Crystal	Symmetry	Case	Method	Remark	Result
substitutional Ga on the Si site at the CaF<sub>2</sub>/Si(111) interface	-	2D concentration of 1.95×10¹⁴ atoms per cm²	r2SCAN	a nearly equal site gives another shift; an idealized interface; this method failed its lab check	segregation energy from bulk Si -0.06 eV
CsRuAgH<sub>6</sub>	Cm, monoclinic	-	r2SCAN shifted to the HSE06 gap	-	calculated excess of the optical onset over the energy gap 1.01 eV; photon energy at which the direct absorption coefficient reaches 10 μm⁻¹ 3.38 eV; linear absorption coefficient (direct transitions, 589 nm) 0.00 per μm; ideal solar cell efficiency η (thickness L = 0.5 μm, direct absorption) 2.1 %
niggliite (PtSn)	-	(10-11) face, outermost layer Sn, subsurface Pt	r2SCAN	-	work function Φ 4.45 eV
FeCu<sub>3</sub>	R-3m, rhombohedral	-	r2SCAN	-	atomic volume 11.6 A^3/atom
Zr<sub>6</sub>PdZn	I4/mmm, tetragonal	-	r2SCAN	metallic, and in good metals electrons carry most of the heat	bulk-to-shear modulus ratio 2.46; longitudinal elastic wave velocity (v<sub>l</sub>) 4.84 km/s; transverse speed of sound 2.49 km/s; mean sound velocity v<sub>m</sub> 2.78 km/s; T<sub>D</sub> 301 K; κ<sub>min</sub> 0.72 W/(m·K)
Ga<sub>0.8</sub>Al<sub>0.2</sub>O<sub>1.5</sub>/ML MoTe<sub>2</sub> interface	-	-	dielectric-dependent PBE0	a learned potential made the glass; this method failed its lab check	calculated E<sub>g</sub>,ins 5.012 eV
α-boron	R-3m, rhombohedral	Se on a lattice site (7-fold site), on 1 of 48 sublattice sites	r2SCAN	-	energy of substitution 5.24 eV
hexagonal osmium diboride	-	-	PBEsol	-	C<sub>33</sub> 910.4 GPa; C<sub>44</sub> 226.5 GPa; orientationally averaged unscreened plasma frequency 3.879 eV; ω<sub>p</sub> (basal plane) 3.267 eV; c-axis unscreened plasma energy 4.879 eV; ρ<sub>0λ</sub> averaged over transport directions 14.83 10⁻¹⁶ Ω m²
B1 magnesium oxide	-	Mg monovacancy next to a Li-for-Mg substitution	PBE0	-	(0/-) defect level above the top of the valence band 1.64 eV; (-/2-) defect level above the top of the valence band 1.72 eV; (2-/3-) defect level above the top of the valence band 2.12 eV
Ca2PdZn3Al4	P-4m2	-	r2SCAN	-	ρλ along the worst axis 15.3 ×10⁻¹⁶ Ω m²
NaDySe2	R-3m	-	r2SCAN+rVV10 and r2SCAN	-	average LO phonon energy 27 meV
Ag<sub>4</sub>SiGeS<sub>6</sub>	Cm, monoclinic	under 8 GPa pressure	HSE06	-	calculated lowest direct bandgap 1.971 eV
Tl<sub>2</sub>InPaSe<sub>4</sub>	P2/m, monoclinic	-	r2SCAN+rVV10	-	ρλ along the worst axis 177 ×10⁻¹⁶ Ω m²
SrMg<sub>3</sub>TiN<sub>4</sub>	I4<sub>1</sub>/a, tetragonal	Al-for-Mg substitution, 16f site at (0.02, 0.41, 0.06)	r2SCAN with HSE06 band edges	-	unpaired-spin count for q = +1 0.00; unpaired-spin count for q = 0 1; unpaired-spin count for q = -1 0.00
TlYTe<sub>4</sub>	P4/nbm, tetragonal	-	HSE06	-	calculated minimum direct band gap 1.61 eV
NbWS3Te	Pmm2	-	r2SCAN+rVV10	-	formation energy per atom -0.91 eV atom⁻¹